DFT results

DFT (r2SCAN) run on rhombohedral Ca2La3Sb3O14 (R-3m) finished: heat capacity at constant volume (50 K) = 66 J/(mol K), heat capacity at constant volume (100 K) = 180 J/(mol K), heat capacity at constant volume (200 K) = 348 J/(mol K), heat capacity at constant volume (298 K) = 431 J/(mol K), heat capacity at constant volume (600 K) = 513 J/(mol K), heat capacity at constant volume (1000 K) = 535 J/(mol K)